Crystal; Space group; Case; Functional; Remark; Result
ordered Ta0.5Nb0.5N; #156; -; PET-OMat-S (machine-learned potential); -; softest optical mode frequency at q = 0 (negative if unstable) 77.59 cm^-1
CaMg2As2; #164; at a pressure of 4 GPa; PBEsol; -; "softest optical mode frequency at q = 0 (negative if unstable) 119.5 cm^-1; direction-averaged optical dielectric constant 9.144; lattice thermal conductivity at 300 K, averaged over x, y and z 8.361 W/m·K; lattice thermal conductivity κ⊥ (normal to c) at 300 K 8.420 W/m·K; c-axis lattice thermal conductivity at 300 K 8.242 W/m·K; orientation-averaged phonon thermal conductivity at 300 K for isotopically pure material 8.457 W/m·K"
ZrNb2C; #194; -; PBEsol; -; softest optical mode frequency at q = 0 (negative if unstable) -69.42 cm^-1
ordered ZnSe0.5Te0.5; #160; -; PET-OMAD-S (machine-learned potential); -; softest optical mode frequency at q = 0 (negative if unstable) 43.49 cm^-1
ZrS2; -; free-standing 2D crystal; GFN1-xTB (tight binding); -; softest optical mode frequency at q = 0 (negative if unstable) 164.2 cm^-1
NbTa2C3; #139; -; PBEsol; -; "softest optical mode frequency at q = 0 (negative if unstable) 137.0 cm^-1; phonon contribution to the basal-plane electrical resistivity at 300 K 14.12 μΩ cm; phonon resistivity ρph parallel to c at T = 300 K 29.93 μΩ cm; EPC constant λ 0.630; electron MFP at 300 K 5.702 nm"
Ge2Si; I41/amd; +3% biaxial strain in the (001) plane; PBEsol; -; "softest optical mode frequency at q = 0 (negative if unstable) 82.35 cm^-1; lattice thermal conductivity at 300 K, averaged over x, y and z 45.64 W/m·K; lattice thermal conductivity κ⊥ (normal to c) at 300 K 52.56 W/m·K; orientation-averaged phonon thermal conductivity at 300 K for isotopically pure material 54.48 W/m·K"
K2PdBr4; P4/mmm; -; PBEsol; -; softest optical mode frequency at q = 0 (negative if unstable) 47.16 cm^-1
MgZnO2; P3m1; +1.5% biaxial strain in the (0001) plane; PBE; -; "softest optical mode frequency at q = 0 (negative if unstable) 134.9 cm^-1; direction-averaged optical dielectric constant 3.809"
Li2CuSb; #216; [111] axis strained uniaxially by +2%; PBEsol; -; "softest optical mode frequency at q = 0 (negative if unstable) 112.1 cm^-1; lattice thermal conductivity at 300 K, averaged over x, y and z 3.375 W/m·K; lattice thermal conductivity κ⊥ (normal to c) at 300 K 3.509 W/m·K; c-axis lattice thermal conductivity at 300 K 3.107 W/m·K; orientation-averaged phonon thermal conductivity at 300 K for isotopically pure material 3.400 W/m·K"
RuSe2; #58; -; PBEsol; -; "softest optical mode frequency at q = 0 (negative if unstable) 125.7 cm^-1; lattice thermal conductivity at 300 K, averaged over x, y and z 34.62 W/m·K; orientation-averaged phonon thermal conductivity at 300 K for isotopically pure material 41.78 W/m·K"
ZrMoN2; #187; -; MACE-MPA-0 (machine-learned potential); doubtful: it relaxed to a cell whose proportions differ from the given one's by over 8%; softest optical mode frequency at q = 0 (negative if unstable) -87.70 cm^-1
ordered AlAs0.5Sb0.5; #115; -2% equibiaxial strain in (001); rSCAN; -; softest optical mode frequency at q = 0 (negative if unstable) 84.07 cm^-1
double perovskite Ba2ZnWO6; -; -; PBEsol; -; "softest optical mode frequency at q = 0 (negative if unstable) 102.0 cm^-1; lattice thermal conductivity at 300 K, averaged over x, y and z 4.018 W/m·K; orientation-averaged phonon thermal conductivity at 300 K for isotopically pure material 4.040 W/m·K"
breithauptite (NiSb); P63/mmc; -2% uniaxial strain along [0001]; MACE-MPA-0 (machine-learned potential); -; softest optical mode frequency at q = 0 (negative if unstable) 123.4 cm^-1
WSi3C4; P3m1; -; GFN1-xTB (tight binding); -; softest optical mode frequency at q = 0 (negative if unstable) 82.01 cm^-1